## SiAsTe3 (space group R-3), neutral Te vacancy, Te-rich
r2SCAN+rVV10 results
formation energy before relaxation: 2.23 eV
ΔM_net: 0.0 Bohr magnetons

## Y3AlN (space group Pm-3m), neutral N vacancy, N-rich
r²SCAN results
formation energy before relaxation: 5.13 eV

## cubic Sc3ZnN (space group Pm-3m), V_N× center, μ_N at the N-rich limit
r²SCAN results
formation energy before relaxation: 5.08 eV
ΔM_net: 0.0 Bohr magnetons

## Hf2CuGe (space group P21/m), neutral Cu vacancy, Cu-rich
r²SCAN results
formation energy before relaxation: 1.63 eV
ΔM_net: 0.0 Bohr magnetons